First-principles data

TlPd3 (I4/mmm) (on the lattice of NbPd3) was studied in PBEsol, where its mean nearest-neighbour distance equals 2.741 angstrom and its average of the 12 shortest interatomic distances from the Tl site equals 2.765 angstrom.
rock-salt InTe (biaxially strained by -3% in the (111) plane, cell otherwise fixed) was studied in PBEsol, where its mean nearest-neighbour distance equals 3.018 angstrom, its shortest In nearest-neighbour distance equals 3.018 angstrom and its maximum distance from In to its first-shell neighbors equals 3.018 angstrom.
Within r2SCAN, WTaN2 (P3m1) (on the lattice of WMoN2) is found to have a mean nearest-neighbour distance of 1.963 angstrom and an average of the 4 shortest interatomic distances from the Ta site of 2.046 angstrom.
Within PBEsol, the Pb₃Sn₂Se₂Te₃ (0 1 0) surface (#44) (film thickness 9.4 Å) is found to have a mean nearest-neighbour distance of 2.990 angstrom, a vertical distance between the film's topmost and bottommost nuclei of 6.355 angstrom and a minimum distance between any two atoms of 2.857 angstrom.